First-principles data

Compound  Symmetry  Functional  Remark  Result
KCu4P3  No. 166  SCAN+rVV10  -  unit cell volume (hexagonal axes) 406.0 Å³; number of atoms in the cell 24
CaSn2F6  No. 31  DFT-PBE  -  cell volume (Z = 2) 454.1 Å³
Al3SeS  No. 10  DFT-r2SCAN  -  conventional cell volume (Z = 2) 204.6 Å³
ZrWN2  No. 123  DFT-r2SCAN  -  unit cell volume (Z = 1) 44.12 Å³
Ta2P  No. 58  DFT-r2SCAN  -  cell volume (36 atoms) 568.8 Å³; volume per atom 15.80 Å³
Mg3ZnSeS3  Cm  DFT-PBE  -  unit cell volume 371.6 Å³; number of atoms in the cell 16
VPt  No. 65  DFT-HSE06  -  cell volume V (8 atoms) 111.8 Å³; volume per atom 13.98 Å³
Ag4SiSe4  No. 82  DFT-r2SCAN  -  cell volume V 404.1 Å³; number of atoms in the cell 18; volume per atom 22.45 Å³
ZrSi5C5Sn  No. 156  DFT-PBEsol  -  unit-cell volume 156.2 Å³; number of atoms in the cell 12
Al (aluminum)  No. 141  DFT-PBE  -  unit cell volume 76.48 Å³; number of atoms in the cell 4
Ba2SrPb2Sn4  Cmmm  r2SCAN+rVV10  -  unit cell volume (Z = 4) 1137 Å³
Hg2H  No. 164  DFT (LDA)  -  conventional cell volume 49.41 Å³; number of atoms in the cell 3; volume per atom 16.47 Å³
rutile SnO2  P42/mnm  PET-MAD-S 1.6 (machine-learned potential)  -  cell volume (6 atoms) 72.50 Å³; volume per atom 12.08 Å³
Cs2PdPb4  I4/mcm  r2SCAN+rVV10  -  conventional cell volume (28 atoms) 1180 Å³; volume per atom 42.15 Å³
zircon-type yttrium orthovanadate  -  PET-OMat-S (machine-learned potential)  -  unit-cell volume (Z = 4) 330.0 Å³
IrCuIn2  No. 47  DFT-r2SCAN  -  unit-cell volume (Z = 1) 67.09 Å³
TlAlV2O8  No. 12  DFT-r2SCAN  -  unit cell volume 301.9 Å³; number of formula units Z 2; volume per atom 12.58 Å³
BeO (beryllium oxide)  No. 136  MACE-MPA-0+D3(BJ) (machine-learned potential)  -  unit cell volume 56.49 Å³; number of atoms in the cell 8; volume per atom 7.062 Å³
TaNbCu3Al3  No. 99  MS-PBEl  -  unit cell volume (8 atoms) 117.4 Å³; volume per atom 14.67 Å³
FeBiO4  I41/a  MACE-MPA-0 (machine-learned potential)  doubtful: this method may have relaxed the cell to another structure than the given one  cell volume 282.5 Å³; number of formula units Z 4
Hf4B2O11  No. 5  DFT-PBE  -  unit-cell volume (34 atoms) 437.2 Å³
Ir4Ge  No. 65  DFT-r2SCAN  -  cell volume 153.1 Å³; number of atoms in the cell 10
BaSrHf2O6  R3m  DFT-PBE  doubtful  cell volume V (hexagonal axes) 432.6 Å³; number of formula units Z 3; volume per atom 14.42 Å³
CdF2 (cadmium fluoride)  No. 152  PET-OMat-S (machine-learned potential)  -  conventional cell volume (Z = 3) 128.6 Å³
fluorite magnesium fluoride  No. 225  revPBE  -  volume of the unit cell (12 atoms) 130.5 Å³
NiGe (nickel germanide)  No. 194  DFT-HSE06  -  unit cell volume (Z = 2) 54.71 Å³
Lu  P63/mmc  DFT-r2SCAN  -  volume of the unit cell (2 atoms) 57.92 Å³
Cu2ZnSiS4  Pc  r2SCAN+rVV10  -  unit cell volume 283.7 Å³; number of formula units Z 2; volume per atom 17.73 Å³
Rb2OTe  No. 150  DFT-r2SCAN  -  unit-cell volume (Z = 6) 769.2 Å³
Ti2O3  Immm  GFN1-xTB (tight binding)  -  volume of the conventional unit cell 99.51 Å³; number of formula units Z 2
CaFeC2  No. 38  DFT-r2SCAN  -  conventional cell volume 105.1 Å³; number of formula units Z 2
VMoO5  P4/n  BEEF-vdW  doubtful  volume of the conventional unit cell 214.3 Å³; number of atoms in the cell 14